LiSc (C2/m, monoclinic) by DFT-LDA -> conventional cell volume 156.1 Å³, number of atoms in the cell 8, volume per atom 19.51 Å³
KSrSi2O6 (Fm-3m) by r2SCAN meta-GGA -> conventional cell volume 388.8 Å³, number of formula units Z 4
CuInGaO4 (Imma, orthorhombic) by GGA-PBE -> conventional cell volume 336.5 Å³, number of formula units Z 4
DyRhIn5 (P4/mmm) by PET-OMat-S (machine-learned potential) -> conventional cell volume 163.7 Å³, number of formula units Z 1
Tl2ZrSeS2 (P21/m, monoclinic) by r²SCAN+rVV10 -> conventional cell volume (Z = 2) 313.1 Å³
AlWO4 (C2/m) by r²SCAN+D4 -> conventional cell volume 236.2 Å³, number of formula units Z 4
Ac2PuO6 (Pnnm, orthorhombic) by r2SCAN meta-GGA -> conventional cell volume 360.5 Å³, number of atoms in the cell 18, volume per atom 20.03 Å³
Hf3RuRh2 (P4/mmm, tetragonal) by MACE-MPA-0 (machine-learned potential) -> conventional cell volume 104.2 Å³, number of atoms in the cell 6
alpha-quartz silica (P3221, trigonal) by rigid-ion Morse (force field) -> conventional cell volume 114.1 Å³, number of atoms in the cell 9
Li3AuO3 (P42/mnm) by GGA-PBE -> conventional cell volume 306.1 Å³, number of atoms in the cell 28, volume per atom 10.93 Å³
Nb2MoGa2 (P4/mbm, tetragonal) by PET-MAD-S 1.6 (machine-learned potential) -> conventional cell volume 162.1 Å³, number of atoms in the cell 10
Hf3In (Fmmm) by r²SCAN+D3(BJ)-ATM -> conventional cell volume (16 atoms) 345.0 Å³
TlLuF6 (P-6m2, hexagonal) by r2SCAN meta-GGA -> conventional cell volume (8 atoms) 90.40 Å³
K4H3I (Pm-3m, cubic) by GGA-PBEsol -> conventional cell volume (Z = 1) 254.4 Å³, volume per atom 31.80 Å³
Pd2InF8 (C2/m, monoclinic) by r2SCAN meta-GGA -> conventional cell volume (22 atoms) 300.3 Å³
AgAlSiSe4 (I-4, tetragonal) by DFT-LDA -> conventional cell volume 332.9 Å³, number of formula units Z 2